Compound; Symmetry; Method; Remark; Result
Ge2Si; No. 119; PET-OMAD-S (machine-learned potential); -; "unit cell volume 260.4 Å³; number of formula units Z 4"
Ag4In3SnSb4; No. 6; GGA-PBEsol; -; unit cell volume (Z = 1) 274.7 Å³
PbCdSSe; Pmm2; WC; -; "unit cell volume (Z = 1) 102.1 Å³; volume per atom 25.52 Å³"
ZrTiTaB6; No. 187; r2SCAN meta-GGA; -; "unit cell volume 83.70 Å³; number of formula units Z 1"
CuAgS2C2O6F6; No. 146; HSE06+D3(BJ); -; "unit cell volume (hexagonal axes, Z = 3) 746.4 Å³; volume per atom 13.82 Å³"
NaTlS; No. 166; r2SCAN+rVV10; -; "unit cell volume (hexagonal axes, Z = 6) 486.2 Å³; volume per atom 27.01 Å³"
LaGe5; No. 71; HSE06 hybrid DFT; -; "unit cell volume (12 atoms) 252.4 Å³; volume per atom 21.03 Å³"
CuBrCl8; No. 1; GGA-PBE; -; unit cell volume (Z = 1) 388.1 Å³
Cu2InGaO4; No. 10; GGA-PBE; -; "unit cell volume 103.4 Å³; number of formula units Z 1"
Ba2Zn4AlGaSn2; No. 38; r2SCAN+rVV10; -; unit cell volume (20 atoms) 470.8 Å³
NaAu3ZrSe2S2; Cmm2; r2SCAN meta-GGA; doubtful: two programs disagree under PBEsol; "unit cell volume 457.2 Å³; number of atoms in the cell 18; volume per atom 25.40 Å³"
PtPbS; No. 29; r2SCAN meta-GGA; -; "unit cell volume 246.7 Å³; number of formula units Z 4; volume per atom 20.56 Å³"
Cs2CdNp2S6; No. 12; r2SCAN+rVV10; -; unit cell volume (Z = 2) 675.6 Å³
CsAgCl2; Cmcm; HSE06+D3; -; "unit cell volume 459.0 Å³; number of atoms in the cell 16; volume per atom 28.69 Å³"
Al2SeSCl2; No. 2; HSE06+D3; -; "unit cell volume 318.2 Å³; number of formula units Z 2"
Ag2HgSnTeSe3; No. 8; r2SCAN+rVV10; -; unit cell volume (Z = 2) 462.7 Å³